Simulation summary

Crystal, Space group, Case, Method, Remark, Result
beta-SiC, -, C monovacancy, HSE06 hybrid DFT, shallow levels aren't counted, highest stable charge state 2 e; minimum stable defect charge q 0 e
monoclinic ZrO2, P21/c, Ti incorporated on the Zr sublattice paired with Ge incorporated on the Zr sublattice, HSE06 hybrid DFT, the host may rearrange around Ge_Zr–Ti_Zr(+2); shallow levels aren't counted, highest stable charge state 2 e
hexagonal GaN, -, N monovacancy paired with Ca incorporated on the Ga sublattice, HSE06 hybrid DFT, shallow levels aren't counted, highest stable charge state 2 e; minimum stable defect charge q 0 e